BeSiAs2 (Pca21), H interstitial defect by r2SCAN+rVV10, against HSE06's band edges → deepest defect level measured from the nearest band edge 0.62 eV, donor ionization energy 1.05 eV, acceptor level position above Ev 0.62 eV, formation energy of interstitial H⁺ with the Fermi level at the valence band maximum 1.44 eV
CaGeN2 (Pbca), Na on Ca's site by r2SCAN, against HSE06's band edges → deepest defect level measured from the nearest band edge 0.36 eV, acceptor level position above Ev 0.36 eV, classical carrier capture barrier ΔEb 3.83 eV, photon energy at the acceptor emission maximum 3.02 eV
Sb8Se9S3 (P-1), As substitutional on Se by r2SCAN+rVV10, against HSE06's band edges → deepest defect level measured from the nearest band edge 0.64 eV, donor ionization energy 0.85 eV, acceptor level position above Ev 0.64 eV, classical carrier capture barrier ΔEb 0.59 eV, photon energy at the acceptor emission maximum 0.86 eV
3R-MoSe2 (R3m), Hf substitutional on Mo by r2SCAN+rVV10, against HSE06's band edges → deepest defect level measured from the nearest band edge 0.68 eV
BN (P63/mmc), C substitutional on N by r2SCAN+rVV10, against HSE06's band edges → deepest defect level measured from the nearest band edge 2.35 eV, acceptor level position above Ev 2.42 eV, classical carrier capture barrier ΔEb 2.93 eV, photon energy at the acceptor emission maximum 2.01 eV
Mg5ZnN4 (Pmmn), interstitial Zn by a hydrogen-like model (on r2SCAN's band mass) (remark: a hydrogen-like estimate) → deepest defect level measured from the nearest band edge 0.06 eV